{"compound": "PtSm₂Ge₂", "space_group": "C2/m, #12", "method": "r2SCAN", "density ρ [g cm⁻³]": 9.72, "energy relative to competing phases [meV atom⁻¹]": 17, "electronic density of states at the Fermi level N(EF) [per eV per atom]": 0.52}